* L12 AuAg₃: EAM (force field) conventional cell volume 67.25 Å³, number of atoms in the cell 4
* rutile VO₂ in P4₂/mnm: AM05 conventional cell volume 57.79 Å³, number of formula units Z 2
* V2Ni6Rh in C2/m: r2SCAN conventional cell volume (Z = 2) 202.1 Å³, volume per atom 11.23 Å³
* Ir3Si in I4/mcm: PBEsol conventional cell volume (Z = 4) 217.3 Å³
* SrCa2Zn2Ga2 in R-3m: PET-OMat-S (machine-learned potential) conventional cell volume (hexagonal axes, 21 atoms) 548.6 Å³
* ScAu₅Si in P4/mmm: SOGGA conventional cell volume 121.6 Å³, number of formula units Z 1
* Ba3SiO5 in I4/mcm: r2SCAN0 conventional cell volume (36 atoms) 592.9 Å³
* WMoRu4Cu2 in Amm2: r2SCAN conventional cell volume 216.4 Å³, number of atoms in the cell 16
* ordered SrSe₀.₅Te₀.₅ in P4/mmm: r2SCAN conventional cell volume 137.7 Å³, number of atoms in the cell 4, volume per atom 34.43 Å³
* AlNbO₄ in P-4m2: PBEsol conventional cell volume (Z = 1) 58.42 Å³
* TiZr₄N₅ in Immm: SevenNet-0 (machine-learned potential) conventional cell volume 236.5 Å³, number of formula units Z 2
* rock-salt MgS in Fm-3m: r2SCAN conventional cell volume 140.9 Å³, number of atoms in the cell 8, volume per atom 17.61 Å³